First-principles data

PBEsol+DMFT run on mu-Co7Nb6 in R-3m finished: Sommerfeld coefficient = 54.52 mJ/(mol K²)
PBEsol+DMFT run on MnGa2 in P4/mmm finished: Sommerfeld coefficient = 31.68 mJ/(mol K²)
PBEsol+DMFT run on hexagonal BNaRh3 in P6/mmm, fixed NaPt3B cell finished: Sommerfeld coefficient = 15.330 mJ/(mol K²)
PBEsol+DMFT run on WMoCr, (100) film, about 9 Å thick (on the ordered crystal's own axes), with V for the outermost Cr finished: Sommerfeld coefficient = 10.104 mJ/(mol K²)
PBEsol+DMFT run on La2Ni3Si2 in C2/m finished: Sommerfeld coefficient = 13.328 mJ/(mol K²)
PBEsol+DMFT run on orthorhombic AlCoMoRu in Pmmm finished: Sommerfeld coefficient = 31.812 mJ/(mol K²)
PBEsol+DMFT run on cubic CoGaHfMg in F-43m, fixed MgHfRhGa cell finished: Sommerfeld coefficient = 14.688 mJ/(mol K²)
PBEsol+DMFT run on Ni3B in R-3c finished: Sommerfeld coefficient = 5.328 mJ/(mol K²) [observed: Ni3B (Pnma): Sommerfeld coefficient = 11.2 mJ/(mol K²) (single crystal)]
PBEsol+DMFT run on trigonal IrO6Ru2 in P-3m1, -0.8% equibiaxial strain in (0001) finished: Sommerfeld coefficient = 10.665 mJ/(mol K²)
PBEsol+DMFT run on tetragonal FeIn5Rh4 in P4/mmm, fixed FeCo4In5 cell finished: Sommerfeld coefficient = 20.36 mJ/(mol K²)
PBEsol+DMFT run on tetragonal BiCo3 in I4/mmm finished: Sommerfeld coefficient = 79.48 mJ/(mol K²)
PBEsol+DMFT run on tetragonal As2NbSn2Ti in P4mm finished: Sommerfeld coefficient = 4.182 mJ/(mol K²)
PBEsol+DMFT run on tetragonal HfSi4Ta4V in P4/m finished: Sommerfeld coefficient = 17.76 mJ/(mol K²)
PBEsol+DMFT run on trigonal LiTe2Ti in P-3m1, (10-10) face, 10.1 Å slab finished: Sommerfeld coefficient = 19.076 mJ/(mol K²)
PBEsol+DMFT run on trigonal Rh2S6Sr in P-31m finished: Sommerfeld coefficient = 10.422 mJ/(mol K²)
PBEsol+DMFT run on rhombohedral Co7Pt2Y3 in R-3m finished: Sommerfeld coefficient = 113.08 mJ/(mol K²)
PBEsol+DMFT run on orthorhombic AuNbPt in Cmcm, (001) face, 11.6 Å slab finished: Sommerfeld coefficient = 6.837 mJ/(mol K²)
PBEsol+DMFT run on A15 SiV3 in Pm-3n finished: Sommerfeld coefficient = 25.180 mJ/(mol K²) [observed: Sommerfeld coefficient = 55.6 mJ/(mol K²) (A15)]
PBEsol+DMFT run on V5Mo in P2/m finished: Sommerfeld coefficient = 25.644 mJ/(mol K²)
PBEsol+DMFT run on tetragonal AlPdRh2 in P4/mmm, fixed Rh2CuAl cell finished: Sommerfeld coefficient = 10.892 mJ/(mol K²)
PBEsol+DMFT run on hexagonal CoCr6Ni in P-6m2 finished: Sommerfeld coefficient = 35.040 mJ/(mol K²)
PBEsol+DMFT run on orthorhombic Ga5Ir6Ni in Immm finished: Sommerfeld coefficient = 21.71 mJ/(mol K²)
PBEsol+DMFT run on trigonal AgAl6NiPt2 in P3m1 finished: Sommerfeld coefficient = 4.88 mJ/(mol K²)
PBEsol+DMFT run on cubic H3Ni in Pm-3m finished: Sommerfeld coefficient = 2.152 mJ/(mol K²)